First-principles data

CmV(PO4)2 [C2] by r²SCAN+U → distance to the next valence band of its spin 0.30 eV
Br8 Co2 Pu1 [C2/m] by r²SCAN+U+rVV10 → distance to the next valence band of its spin 0.00 eV
NiPt3O6 [Cmmm] by r²SCAN+U → distance to the next valence band of its spin 1.11 eV
zirconium(II) bromide [P-1] by r²SCAN+rVV10 → distance to the next valence band of its spin 0.02 eV